Calculated properties

Heusler MnCo$_{2}$Si, dilute Mg dopant by DFT-r2SCAN (remark: it replaces Mn; with a chemical potential of -1.0 eV for the replaced atom) -> heat of solution from its element 0.25 eV
MnLaSi$_{2}$ (space group Cmcm), dilute Mo dopant by DFT-r2SCAN (remark: it replaces Mn; with a chemical potential of -0.53 eV for the replaced atom) -> heat of solution from its element -0.21 eV
alpha-Ti (space group P63/mmc), dilute Si solute by DFT-r2SCAN (remark: it replaces Ti) -> heat of solution from its element -1.55 eV, heat of solution at saturation 0.60 eV, change of volume -7.3 Å³ per solute atom, strongest binding with a neighbouring vacancy 0.13 eV
Bi-II, dilute Al dopant by r2SCAN+rVV10 (remark: it replaces Bi) -> heat of solution from its element 0.62 eV, change of volume -5.8 Å³ per solute atom
A7 Sb, dilute Co dopant by r2SCAN+rVV10 (remark: it replaces Sb) -> heat of solution from its element 1.54 eV, heat of solution at saturation 2.15 eV, change of volume -24.6 Å³ per solute atom, solute moment 1.6 μB
Ti$_{3}$SiC$_{2}$ MAX phase, dilute Au dopant by DFT-r2SCAN (remark: it replaces Si; with a chemical potential of -0.65 eV for the replaced atom) -> heat of solution from its element 0.08 eV
FeSi-type MnSi, dilute Sr dopant by DFT-r2SCAN (remark: it replaces Mn; with a chemical potential of -0.6 eV for the replaced atom) -> heat of solution from its element 5.22 eV
Co3NiSi8 (space group Pm-3m), dilute B solute on Si's site by DFT-r2SCAN (remark: with a chemical potential of -0.3 eV for the replaced atom) -> heat of solution from its element 1.71 eV